## ordered Ge0.5Si0.5S2 in I-4, Ni_i defect
DFT-r2SCAN results
binding energy of one added Ni atom: -0.90 eV
volume that one added Ni atom takes up: -22.1 Å³
change of the cell's net moment with one Ni atom added: 0.00 μB